Simulation summary

Q: What does DFT (r2SCAN) give for Ta5Ni4As4 [I4/m]?
A: The mean Bader effective charge Q$_B$ of Ta is 1.00 e, the mean Bader effective charge Q$_B$ of Ni is -0.15 e and the mean Bader effective charge Q$_B$ of As is -1.11 e.

Q: What does DFT (r2SCAN) give for SrCoNiAs$_2$ [I-4m2, no. 119]?
A: The elastic shear modulus is 40.8 GPa, the E-modulus is 103 GPa, the negative ratio of transverse to axial strain is 0.27, the density is 6.45 g/cm3, the bulk modulus of elasticity is 69.9 GPa and the Ranganathan–Ostoja-Starzewski anisotropy index is 1.2.

Q: What does r²SCAN with HSE06 band edges give for a Li atom occupying a Sr lattice site (LiSr) in SrCuTeF [P4/nmm, no. 129]?
A: The transition level ε(0/-1) measured from the VBM is 0.08 eV and the transition level ε(0/-1) measured down from the CBM is 2.46 eV.

Task: estimate the DFT (r2SCAN) result for the (01-12) surface of Sc3HfAl8 [R3m] (ending in 6 Al over ScHf).
Answer: E$_{vac}$ − E$_F$ 4.30 eV

Q: What does r²SCAN+rVV10 give for MgIn$_2$Te$_4$ [I-4, no. 82]?
A: The electron effective mass for density of states calculations is 0.20 m₀, the conduction-band effective DOS at 300 K is 2.3e+18 cm⁻³, the ΔE to next CB is 0.36 eV, the hole mass is 0.74 m₀, the hole density-of-states effective mass is 1.9 m₀ and the effective valence band density of states (300 K) is 6.7e+19 cm⁻³.

Task: estimate the DFT (r2SCAN) result for a neutral Sn vacancy (8-fold site) in HfSn2SiO8 [I-4m2] (48-atom cell).
Answer: average displacement of first-nearest-neighbor atoms away from the defect site 0.329 angstrom and maximum change in position of a host atom 0.435 angstrom

Task: estimate the r²SCAN+rVV10 with HSE06 band edges result for an I atom occupying a Se lattice site (ISe) in SbSe$_2$ [C2/m, no. 12] (Wyckoff 4i, x = 0.35, y = 0, z = 0.4, growth conditions giving the defect its lowest formation energy) (remark: further charges may be stable).
Answer: energy of defect formation with the Fermi level at the gap centre 1.47 eV

Q: What does r²SCAN+U give for Mg$_2$FeTeO$_6$ [P1, no. 1] (at a temperature of 600 K)?
A: The cutoff frequency for 50% of the phonon heat transport is 81 cm^-1 and the cutoff frequency for 90% of the phonon heat transport is 172 cm^-1.